First-principles data

With r2SCAN meta-GGA, we obtain for monoclinic Pt₄B₃ in C2/c, monoclinic a K0 of 233 GPa.
Calculations on hexagonal SrTaGe₃ in P6₃/mmc, hexagonal with r2SCAN meta-GGA yield a shortest Ge–Ge bond length of 2.57 Å, a dNN(Ta–Ge) of 2.66 Å and a dNN(Sr–Ge) of 3.21 Å.
Calculations on β-calcium chromite (at 600 kelvin) with r2SCAN+U yield a lattice thermal conductivity κL of an individual 100 nm crystallite along the a axis of 4.9 W/mK, a κL ∥ b (within one 100 nm grain) of 11 W/mK and a phonon thermal conductivity in the c direction inside one 100 nm grain of 5.5 W/mK.
With r2SCAN+rVV10, we obtain for monoclinic Ge₃As₂P in C2/m, monoclinic a ΔEf of -0.04 eV per atom.
With TASK, we obtain for C4H12Cl2CoN20 in P4nc a calculated electronic band gap of 1.87 eV.
Calculations on non-crystalline Se-Sb-S-Ge (25 at.% Sb, 13.7 at.% S and 10 at.% Ge, balance Se) with r2SCAN+D3 (remark: a learned potential made the glass) yield a ΔEf of -0.190 eV per atom.
Calculations on orthorhombic InGaPSb in Pmm2, orthorhombic with HISS yield a calculated electronic band gap of 0.95 eV.
Calculations on orthorhombic Mn₃CoPtNi₇ in Pmm2, orthorhombic with PET-OMat-S (machine-learned potential) yield a VRH shear modulus G of 90.98 GPa, an isotropic Young's modulus in the Voigt–Reuss–Hill (VRH) scheme of 228.0 GPa, a Poisson's ratio (Hill) of 0.253, a polycrystalline longitudinal sound velocity of 5.289 km s⁻¹, a vt (polycrystal) of 3.042 km s⁻¹ and an elastic Debye temperature θD of 443.3 K.
With r2SCAN meta-GGA, we obtain for tetragonal MgIr₂Ga in P4/mmm, tetragonal (+1.5% biaxial strain parallel to (100), zero out-of-plane strain) a lowest zone-center optical phonon frequency (negative if imaginary) of 86.45 cm^-1.
Calculations on Pd4Au5Ga in C2/m with r2SCAN meta-GGA yield a mean atoms-in-molecules (AIM) charge on Pd of -0.04 e, a mean atoms-in-molecules (AIM) charge on Au of -0.12 e and a mean atoms-in-molecules (AIM) charge on Ga of 0.74 e.
Calculations on OsGe in P213 with HISS yield a V/N of 14.3 Å3/atom.
Calculations on the cubic InP(110)/tetragonal AlInAs₂(112) [zincblende (110)] interface, coincidence cell 2 with r2SCAN+rVV10 yield a W_sep of 1.70 J m⁻², a shortest interatomic distance across the interface of 2.38 Å and an interfacial dipole of 0.02 eV.
Calculations on triclinic NaMg₂V₃O₁₀ in P1̄, triclinic with r2SCAN meta-GGA yield a mean atoms-in-molecules (AIM) charge on Na of 0.91 e, a mean atoms-in-molecules (AIM) charge on Mg of 1.78 e, a mean atoms-in-molecules (AIM) charge on V of 2.28 e and a mean atoms-in-molecules (AIM) charge on O of -1.13 e.
Calculations on beta-chromium(III) phosphate with PBEsol+U (remark: without LO-TO splitting) yield a highest-frequency Γ mode without LO–TO splitting of 1176 cm^-1.
With r2SCAN+U+rVV10, we obtain for monoclinic RbFeBr₄ in P2₁/m, monoclinic a V/N of 37.0 Å3/atom.
With r2SCAN meta-GGA, we obtain for tetragonal Ba₆Fe₂₅S₂₇ in P4̄m2, tetragonal an effective density of states in the valence band at 300 K of 6.8e+20 per cm³, an energy separation to the next valence band of the same spin of 0.00 eV and a magnitude of the VBM offset between spin channels of 0.02 eV.
Calculations on Mg on Cu's site in Cu2HgSnSe3S in Cm with r2SCAN with HSE06 band edges yield a (+/0) CTL above the VBM of 0.40 eV and a donor ionization energy (+/0) of 0.01 eV.
Calculations on a N vacancy in orthorhombic Hf₃O₃N₂ in Cmcm, orthorhombic with r2SCAN with HSE06 band edges (remark: further charges may be stable) yield a number of singly occupied orbitals in the +3 charge state of 0.00, a number of singly occupied orbitals in the +2 charge state of 1, a number of singly occupied orbitals in the +1 charge state of 0.00, a number of singly occupied orbitals in the 0 charge state of 1, a number of singly occupied orbitals in the -1 charge state of 2 and a number of singly occupied orbitals in the -3 charge state of 2.
With r2SCAN meta-GGA, we obtain for Sr3Pd2Ag3 in Cmcm an electron occupation of the 4d subshell per palladium atom of 9.7, a Pd 4d-band center vs. EF (occupied states) of -2.30 eV, an electron occupation of the 4d subshell per silver atom of 9.9 and an Ag 4d-band center vs. EF (occupied states) of -4.87 eV.
With r2SCAN with HSE06 band edges, we obtain for P substituting for Si in wurtzite-kesterite copper zinc silicon sulfide a ZPL energy for hole capture by the 0 charge state of 1.66 eV, a relaxation energy for hole capture in charge state 0 of 0.48 eV, an average vibrational quantum for hole capture by a center of charge 0 of 30 meV, a Huang–Rhys factor S (lower bound, hole capture, q = 0) of 16.1, a classical NMP hole-capture barrier (initial charge state 0) of 0.71 eV and a PL peak position for radiative hole capture by the 0 charge state of 1.17 eV.
Calculations on hexagonal KNd₂S₃ in P6₃/mmc, hexagonal with r2SCAN meta-GGA yield a lowest plasma energy ħω_p over all polarisations of 0.74 eV, a ratio of the second-largest to the largest principal plasma energy of 1, a solar absorptance of a flat surface of 64 %, a daylight transmittance at a film thickness of 10 nm of 90 %, a −Re(ε)/Im(ε) at a wavelength of 633 nm of 0.55 and a reflectance at 633 nm of 37 %.
With GW (G0W0 from r2SCAN), we obtain for monoclinic Ca₄ZnO₅ in C2/m, monoclinic a calculated electronic band gap of 5.55 eV.
With HSE06 hybrid DFT, we obtain for orthorhombic RbFeScS₃ in Cmcm, orthorhombic a calculated minimum vertical gap between the valence and conduction bands of 1.80 eV.
Calculations on Au2AlGaGe2Se8 in C2 with SCAN0 (remark: doubtful: it includes the strain energy of another functional's geometry) yield an alloy formation enthalpy from the I4̄ parent compounds AuGaGeSe₄ and AuAlGeSe₄ of 0.094 meV per atom.